{"formula": "MoMnRh14", "sg": "P4/mmm, no. 123", "xc": "r2SCAN", "Mo 4d electron count per atom (filled states)": 5.0, "band center ε_4d − E_F of occupied Mo states [eV]": -3.34, "Mn 3d electron count per atom (filled states)": 5.5, "band center ε_3d − E_F of occupied Mn states [eV]": -2.82, "Rh 4d electron count per atom (filled states)": 8.2, "band center ε_4d − E_F of occupied Rh states [eV]": -3.06}
{"formula": "ordered Ba0.0625Sr0.9375", "sg": "P4/mmm, no. 123", "xc": "r2SCAN", "Ba 5p electron count per atom (filled states)": 6.0, "band center ε_5p − E_F of occupied Ba states [eV]": -14.76}
{"formula": "La3TeO6Cl3", "sg": "P63/m, no. 176", "xc": "r2SCAN", "La 5d electron count per atom (filled states)": 1.1, "normalized first moment of the occupied La 5d projected density of states about the VBM [eV]": -2.23, "La 4f electron count per atom (filled states)": 0.2, "normalized first moment of the occupied La 4f projected density of states about the VBM [eV]": -1.27, "Te 5s electron count per atom (filled states)": 0.8, "normalized first moment of the occupied Te 5s projected density of states about the VBM [eV]": -8.78}
{"formula": "Cu6TaVS8", "sg": "P-4m2, no. 115", "xc": "r2SCAN", "Cu 3d electron count per atom (filled states)": 9.7, "normalized first moment of the occupied Cu 3d projected density of states about the VBM [eV]": -2.30, "Ta 5d electron count per atom (filled states)": 4.0, "V 3d electron count per atom (filled states)": 3.9, "normalized first moment of the occupied V 3d projected density of states about the VBM [eV]": -2.95, "S 3p electron count per atom (filled states)": 4.7}
{"formula": "ZrSbH", "sg": "P-6m2", "xc": "r2SCAN", "Zr 4d electron count per atom (filled states)": 3.1, "band center ε_4d − E_F of occupied Zr states [eV]": -3.06, "Sb 5s electron count per atom (filled states)": 1.5, "band center ε_5s − E_F of occupied Sb states [eV]": -9.77, "Sb 5p electron count per atom (filled states)": 3.6, "band center ε_5p − E_F of occupied Sb states [eV]": -2.87}
{"formula": "BaCuO2Br", "sg": "Cmcm, no. 63", "xc": "r2SCAN", "Ba 5p electron count per atom (filled states)": 5.9, "normalized first moment of the occupied Ba 5p projected density of states about the VBM [eV]": -10.95, "Cu 3d electron count per atom (filled states)": 9.0, "normalized first moment of the occupied Cu 3d projected density of states about the VBM [eV]": -3.05, "O 2p electron count per atom (filled states)": 5.1, "normalized first moment of the occupied O 2p projected density of states about the VBM [eV]": -2.68}
{"formula": "Tl3Bi3US8", "sg": "R-3m", "xc": "r²SCAN+rVV10", "U 6d electron count per atom (filled states)": 2.3, "U 5f electron count per atom (filled states)": 2.9, "normalized first moment of the occupied U 5f projected density of states about the VBM [eV]": -0.66, "S 3p electron count per atom (filled states)": 4.6, "normalized first moment of the occupied S 3p projected density of states about the VBM [eV]": -2.84}
{"formula": "Ti2MnIr", "sg": "P4/mmm, no. 123", "xc": "r2SCAN", "Ti 3d electron count per atom (filled states)": 2.9, "band center ε_3d − E_F of occupied Ti states [eV]": -2.50, "Mn 3d electron count per atom (filled states)": 6.0, "band center ε_3d − E_F of occupied Mn states [eV]": -1.40, "Ir 5d electron count per atom (filled states)": 7.9, "band center ε_5d − E_F of occupied Ir states [eV]": -4.12}
{"formula": "Sc3Ir2Ag", "sg": "P4/mmm, no. 123", "xc": "r2SCAN", "Sc 3d electron count per atom (filled states)": 1.9, "band center ε_3d − E_F of occupied Sc states [eV]": -2.73, "Ir 5d electron count per atom (filled states)": 8.1, "band center ε_5d − E_F of occupied Ir states [eV]": -3.19, "Ag 4d electron count per atom (filled states)": 9.8, "band center ε_4d − E_F of occupied Ag states [eV]": -5.33}
{"formula": "NiRhPdGa", "sg": "F-43m, no. 216", "xc": "r2SCAN", "Ga 4s electron count per atom (filled states)": 1.2, "band center ε_4s − E_F of occupied Ga states [eV]": -7.36, "Ga 4p electron count per atom (filled states)": 2.2, "band center ε_4p − E_F of occupied Ga states [eV]": -4.10}
{"formula": "GdYCu2O2S2", "sg": "P4mm", "xc": "r2SCAN", "Cu 3d electron count per atom (filled states)": 9.8, "normalized first moment of the occupied Cu 3d projected density of states about the VBM [eV]": -2.11, "O 2p electron count per atom (filled states)": 4.8, "normalized first moment of the occupied O 2p projected density of states about the VBM [eV]": -3.79, "S 3p electron count per atom (filled states)": 4.9, "normalized first moment of the occupied S 3p projected density of states about the VBM [eV]": -3.91}
{"formula": "LaCeGeI2", "sg": "P3m1, no. 156", "xc": "r²SCAN+rVV10", "La 5d electron count per atom (filled states)": 1.9, "La 4f electron count per atom (filled states)": 0.2, "normalized first moment of the occupied La 4f projected density of states about the VBM [eV]": -1.44, "Ce 5d electron count per atom (filled states)": 1.8, "Ce 4f electron count per atom (filled states)": 1.2, "normalized first moment of the occupied Ce 4f projected density of states about the VBM [eV]": -0.10}